TiGa3O6 (titanium gallium oxide) in R3 by GGA-PBEsol -> unit cell volume (hexagonal axes) 299.1 Å³, number of atoms in the cell 30
α-cesium tin bromide by r2SCAN meta-GGA -> unit cell volume (Z = 1) 199.4 Å³
Hf-Nb-Cd compound HfNb8Cd9 in Amm2 by r2SCAN meta-GGA -> unit cell volume (Z = 2) 722.9 Å³
La-Mg-Ag compound LaMgAg2 in R-3m by r2SCAN meta-GGA -> unit cell volume (hexagonal axes) 288.7 Å³, number of formula units Z 3
Ru-Zr-In compound Ru2ZrIn in Fm-3m by r2SCAN meta-GGA -> unit cell volume (Z = 4) 268.3 Å³
Co6In2CN in Fm-3m by DFT-LDA (remark: doubtful) -> unit cell volume (40 atoms) 421.3 Å³
La2ZnAlI (lanthanum zinc aluminum iodide) in P6_3mc by GGA-PBE -> unit cell volume 292.8 Å³, number of atoms in the cell 10
Pt2PdB (platinum palladium boride) in Imma by r2SCAN meta-GGA -> unit cell volume (16 atoms) 216.6 Å³, volume per atom 13.54 Å³
CuAu7Ga2Sb2 (copper gold gallium antimonide) in I4/mmm by r2SCAN meta-GGA -> unit cell volume (Z = 2) 495.8 Å³
(O2)Al2F8 in P2_1 by r2SCAN+rVV10 -> unit cell volume 541.0 Å³, number of formula units Z 4
Sn5GeC4 in Imm2 by DFT-LDA -> unit cell volume 341.3 Å³, number of formula units Z 2, volume per atom 17.06 Å³
ZrTaGe2 (zirconium tantalum germanide) in Pmmm by PET-OMAD-S (machine-learned potential) -> unit cell volume 70.11 Å³, number of atoms in the cell 4
InBSb2 in R3m by PET-OMat-S (machine-learned potential) -> unit cell volume (hexagonal axes) 311.2 Å³, number of formula units Z 3
Sr-Ca-Mg-Au compound SrCaMg2Au4 in R-3m by r2SCAN meta-GGA -> unit cell volume (hexagonal axes) 564.2 Å³, number of formula units Z 3
AlSc3O6 (aluminum scandium oxide) in R3 by MACE-MPA-0 (machine-learned potential) -> unit cell volume (hexagonal axes) 331.9 Å³, number of atoms in the cell 30
Bi2O2Te in I4/mmm by GGA-PBEsol -> unit cell volume 199.2 Å³, number of formula units Z 2, volume per atom 19.92 Å³
Co4SiGe in Imma by HSE06 hybrid DFT (remark: doubtful) -> unit cell volume 308.9 Å³, number of formula units Z 4, volume per atom 12.87 Å³
C40H32N2O4 in P-1 by r2SCAN+rVV10 -> unit cell volume (Z = 1) 733.2 Å³, volume per atom 9.400 Å³
Rh-Bi compound RhBi2 in P2_1/c by GGA-PBEsol -> unit cell volume (Z = 4) 290.2 Å³, volume per atom 24.19 Å³
MoSnO4 (molybdenum tin oxide) in P2_13 by r2SCAN meta-GGA -> unit cell volume 393.6 Å³, number of formula units Z 4, volume per atom 16.40 Å³
CrMoO6 (chromium molybdenum oxide) in P2_1/m by rev-vdW-DF2 -> unit cell volume 197.2 Å³, number of atoms in the cell 16
GaIn3N4 (gallium indium nitride) in Pmn2_1 by BEEF-vdW -> unit cell volume 241.3 Å³, number of formula units Z 2
Y3GeO7 in C222_1 by r2SCAN meta-GGA -> unit cell volume 554.4 Å³, number of formula units Z 4, volume per atom 12.60 Å³
V3Rh2Pt in P4/mmm by HSE06 hybrid DFT -> unit cell volume 80.41 Å³, number of formula units Z 1
MgSi4C4 in P-6m2 by r2SCAN meta-GGA -> unit cell volume (9 atoms) 98.37 Å³
LaClF2 in Cmcm by r2SCAN meta-GGA -> unit cell volume 298.2 Å³, number of atoms in the cell 16
lead sulfide in P6_3/mmc by r2SCAN meta-GGA -> unit cell volume 108.2 Å³, number of atoms in the cell 4
Mo3HSF23 in P4_2mc by optB86b-vdW -> unit cell volume (Z = 2) 949.8 Å³
Ti6Sc2N in P-3m1 by PET-OMAD-S (machine-learned potential) -> unit cell volume (9 atoms) 148.6 Å³, volume per atom 16.51 Å³
Cs2PtTe2 (cesium platinum telluride) in Immm by r2SCAN meta-GGA -> unit cell volume (Z = 2) 387.6 Å³
SrGe2 in Cmmm by r2SCAN meta-GGA -> unit cell volume (Z = 2) 154.4 Å³
Sc2ZrRu3Si3 (scandium zirconium ruthenium silicide) in Amm2 by r2SCAN meta-GGA -> unit cell volume (18 atoms) 279.7 Å³